{"formula": "ZrSiO4", "sg": "I41/amd", "case": "+1.5% biaxial strain in the (110) plane", "xc": "r2SCAN+D3(BJ)", "energy relative to the unstrained cell [meV/atom]": 4.978, "mean in-plane stress, positive in tension [GPa]": 4.845}
{"formula": "Pt5Cu2Al7", "sg": "Cmmm", "case": "-0.8% biaxial strain in the (001) plane", "xc": "PET-OMat-S (machine-learned potential)", "energy relative to the unstrained cell [meV/atom]": 0.517, "mean in-plane stress, positive in tension [GPa]": -0.730}